Simulation summary

[SevenNet-l3i5 (machine-learned potential)] 4H-germanium [P6₃/mmc]: unit cell volume (8 atoms) = 190.7 Å³
[DFT (r2SCAN)] CaPdCu2Ga4 [R-3m]: unit cell volume (hexagonal axes, 24 atoms) = 410.6 Å³